## rhombohedral Pb2CaBr6 [R-3m]
r2SCAN+rVV10 results
unit-cell volume (hexagonal axes): 921.7 Å³
number of atoms in the cell: 27

## monoclinic Zr2Hf5N2 [C2/m]
DFT-r2SCAN results
unit-cell volume: 327.2 Å³
number of atoms in the cell: 18
volume per atom: 18.18 Å³